Calculated properties

Task: estimate the HSE06 result for InAl3As4 (P-43m).
Answer: total magnetic moment 0.00 μB/formula unit

Task: estimate the PBE result for AgZr₂ (I4/mmm, no. 139).
Answer: total magnetic moment 0.00 μB/formula unit

Task: estimate the r2SCAN result for OsLiGe₄ (I4/mcm, no. 140).
Answer: total magnetic moment 0.00 μB/formula unit

Q: What does r2SCAN give for Bi₅MnZr₈Hf₂ (I422, no. 97)?
A: The total magnetic moment is 0.00 μB/formula unit.

Q: What does PBE give for KNaCr2F6 (P21)?
A: The total magnetic moment is 8.0 μB/formula unit.

Q: What does r2SCAN give for Zn₂Pt₄K (P4/mmm, no. 123)?
A: The total magnetic moment is 0.00 μB/formula unit.

Task: estimate the r2SCAN result for AgAlF5 (C2/c) (remark: the magnetic order is undecided).
Answer: total magnetic moment 1.00 μB/formula unit

Q: What does r2SCAN+U give for SrCaMnTiO6 (Pma2)?
A: The total magnetic moment is 0.00 μB/formula unit.

Q: What does MGGAC give for AlFe₃V₂ (P4/mmm, no. 123) (remark: other calculations of this phase find no net moment)?
A: The total magnetic moment is 0.95 μB/formula unit.

Q: What does HSE06+D3 give for CsKMgC₂O₆ (R3̄m, no. 166)?
A: The total magnetic moment is 0.00 μB/formula unit.

Q: What does r2SCAN give for Zr₁₄O₃N₁₃ (Pm, no. 6)?
A: The total magnetic moment is 0.00 μB/formula unit.

Task: estimate the r2SCAN result for MgAg₂GeTe₄ (I4̄2m, no. 121).
Answer: total magnetic moment 0.00 μB/formula unit

Task: estimate the LDA result for TiMnI₆ (R3, no. 146) (remark: another spin order may be lower).
Answer: total magnetic moment 5.00 μB/formula unit

Q: What does PBEsol give for Zr5Co2SiGe3 (P3m1) (remark: another spin order may be lower)?
A: The total magnetic moment is 0.83 μB/formula unit.

Q: What does r2SCAN+U give for CoSbO₄ (P2/c, no. 13)?
A: The total magnetic moment is 0.00 μB/formula unit.

Q: What does r2SCAN give for Pd₅Se₈ (F4̄3m, no. 216)?
A: The total magnetic moment is 0.00 μB/formula unit.